face-centered cubic Pd (111)/rhombohedral Ca2PI (10-14) contact, lattice match 4 by r²SCAN+rVV10 with HSE06 band edges (remark: this method failed a lab check: a barrier's change between two metals on one substrate) -> n-type Schottky barrier height 0.968 eV, p-type Schottky barrier height 1.36 eV
rhombohedral Ni3C (01-12)/rhombohedral AlF3 (11-20) contact by r²SCAN+rVV10 with HSE06 band edges (remark: this method failed a lab check: a barrier's change between two metals on one substrate) -> n-type Schottky barrier height 2.79 eV, p-type Schottky barrier height 7.96 eV
Cu(001) on HfO2(111) (baddeleyite structure) by r²SCAN+rVV10 with HSE06 band edges -> n-type Schottky barrier height 1.71 eV
I4/mcm Zr2Ni(110) on Fm-3m ThO2(111) by r²SCAN+rVV10 with HSE06 band edges (remark: this method failed a lab check: a barrier's change between two metals on one substrate) -> n-type Schottky barrier height 1.48 eV, p-type Schottky barrier height 4.56 eV
Mo3Ge deposited on diamond (001) by r²SCAN with HSE06 band edges (remark: this method failed its lab check) -> n-type Schottky barrier height 4.18 eV, p-type Schottky barrier height 1.12 eV
Pt on Cd2SeTe(110) by r²SCAN with HSE06 band edges (remark: this method failed a lab check: a barrier's change between two contacts on one III–V crystal; this method failed a lab check: a barrier's change between two nitrides or other such compounds on Si or Ge) -> n-type Schottky barrier height -0.12 eV, p-type Schottky barrier height 1.22 eV
tetragonal TiH2 (101)/hexagonal AlN (0001)A contact, lattice match 2 by r²SCAN+rVV10 with HSE06 band edges (remark: this method failed a lab check: a barrier's change between two metals on one substrate) -> n-type Schottky barrier height 1.80 eV, p-type Schottky barrier height 3.84 eV
Pnma Co2Si(001) on Fm-3m ZrO2(111) by r²SCAN+rVV10 with HSE06 band edges (remark: this method failed a lab check: a barrier's change between two metals on one substrate) -> n-type Schottky barrier height 1.38 eV, p-type Schottky barrier height 3.62 eV